Compound	Symmetry	System	Theory	Result
Au2In2Ga	#11	-	r2SCAN	interband ε2 (3 eV) 7.1; interband ε2 (5 eV) 3.7
Ba6PN2	#12	-	r²SCAN+rVV10	cohesive energy 3.66 eV/atom; density 4.15 g/cm³
tetragonal SrSnO3	-	electrons in the conduction band	HSE06 with spin–orbit coupling	Seebeck coefficient at 900 K (doping 1e+18 per cm³) -480 μV/K; Seebeck coefficient at 900 K (doping 1e+19 per cm³) -285 μV/K; Seebeck coefficient at 900 K (doping 1e+20 per cm³) -115 μV/K
La4GeBiN	#63	-	r²SCAN+rVV10	electrons per atom (filled shells, La 5d) 1.9; band centre from the Fermi level (filled shells, La 5d) -2.17 eV; electrons per atom (filled shells, La 4f) 0.2; band centre from the Fermi level (filled shells, La 4f) -2.03 eV; electrons per atom (filled shells, Ge 4s) 1.4; band centre from the Fermi level (filled shells, Ge 4s) -7.77 eV
double perovskite Ca3WO6(001)/cubic Si(110) interface	-	-	r²SCAN+rVV10	work of separation 1.66 J/m²; shortest distance across 1.68 Å; interface dipole -2.96 eV
Li2MnBr6	#162	-	r²SCAN+U+rVV10	field gradient Vzz (Li) 0.005 ×10²¹ V/m²; field gradient's asymmetry (Li) 0.00; quadrupole coupling size (Li) 0.0051 MHz; highest NQR line (Li) 0.0025 MHz; field gradient Vzz (Mn) -0.059 ×10²¹ V/m²; field gradient's asymmetry (Mn) 0.00
Se2S	P21	holes	HSE06 with spin–orbit coupling	highest power factor over relaxation time (300 K) 6.4 ×10¹⁰ W/(m K² s); highest power factor over relaxation time (600 K) 22 ×10¹⁰ W/(m K² s); highest power factor over relaxation time (900 K) 41 ×10¹⁰ W/(m K² s)
matlockite-type SrBrF	-	-	r2SCAN	field gradient Vzz (Sr) 2.77 ×10²¹ V/m²; field gradient's asymmetry (Sr) 0.00; quadrupole coupling size (Sr) 20.4 MHz; highest NQR line (Sr) 3.40 MHz; field gradient Vzz (Br) -2.87 ×10²¹ V/m²; field gradient's asymmetry (Br) 0.00